Calculated properties

Q: What does HSE06 give for a (100)-cut slab of NbIr2Cu (thickness ≈ 8 Å, indexed as {110} in the underlying tetragonal cell)?
A: The work function is 4.44 eV.

Q: What does HSE06 give for Ti3Nb2Ru5(1 0 1) in P4/mmm (thickness t = 6.0 Å)?
A: The work function is 3.93 eV.